{"compound": "CsBiMn4Te3", "space_group": "Amm2", "method": "r²SCAN+rVV10", "volume of the conventional unit cell [Å³]": 623.2, "number of atoms in the cell": 18, "volume per atom [Å³]": 34.62}
{"compound": "Zn6S3SeTe2", "space_group": "Cm, #8", "method": "PET-OMat-S (machine-learned potential)", "volume of the conventional unit cell (24 atoms) [Å³]": 570.3}
{"compound": "cubic BN", "method": "WC", "volume of the conventional unit cell (8 atoms) [Å³]": 46.88}
{"compound": "Mn(NH2)2F2", "space_group": "C2/m, #12", "method": "r²SCAN+rVV10", "volume of the conventional unit cell (Z = 2) [Å³]": 142.6}
{"compound": "PtIn7As8S32", "space_group": "C2, #5", "method": "r²SCAN+rVV10", "volume of the conventional unit cell [Å³]": 2409, "number of atoms in the cell": 96}
{"compound": "InGeTe", "space_group": "R-3m, #166", "method": "vdW-DF2", "volume of the conventional unit cell (hexagonal axes, Z = 6) [Å³]": 651.4}
{"compound": "PdPtGe2", "space_group": "P21/m", "method": "r2SCAN", "volume of the conventional unit cell (8 atoms) [Å³]": 130.5}
{"compound": "CdPb4Se5", "space_group": "I4/mmm, #139", "method": "PBEsol", "volume of the conventional unit cell (Z = 2) [Å³]": 546.7, "volume per atom [Å³]": 27.34}
{"compound": "C4H9PO4Se", "space_group": "Pc, #7", "method": "r²SCAN+D3(BJ)-ATM", "volume of the conventional unit cell [Å³]": 423.4, "number of formula units Z": 2, "volume per atom [Å³]": 11.14}
{"compound": "Ca2USb2O10", "space_group": "C2/m, #12", "method": "SevenNet-0 (machine-learned potential)", "volume of the conventional unit cell (Z = 2) [Å³]": 440.0, "volume per atom [Å³]": 14.67}
{"compound": "Co2FeSe4", "space_group": "C2/m", "method": "r2SCAN", "volume of the conventional unit cell [Å³]": 243.9, "number of formula units Z": 2, "volume per atom [Å³]": 17.42}
{"compound": "Y2Ni3Rh", "space_group": "R-3m", "method": "r2SCAN", "volume of the conventional unit cell (hexagonal axes, Z = 3) [Å³]": 282.6}
{"compound": "SbInSe2", "space_group": "Cm, #8", "method": "PBEsol", "remark": "doubtful: it relaxed to a cell whose proportions differ from the given one's by over 8%", "volume of the conventional unit cell [Å³]": 215.8, "number of formula units Z": 2}
{"compound": "YHfPt4Ge2", "space_group": "P-6m2, #187", "method": "PET-OMat-S (machine-learned potential)", "volume of the conventional unit cell (Z = 1) [Å³]": 145.8}
{"compound": "SrCuH3", "space_group": "Pm-3m, #221", "method": "r2SCAN", "volume of the conventional unit cell (Z = 1) [Å³]": 52.35}
{"compound": "MgSnTe2", "space_group": "R-3m", "method": "PBEsol", "volume of the conventional unit cell (hexagonal axes, Z = 6) [Å³]": 686.4}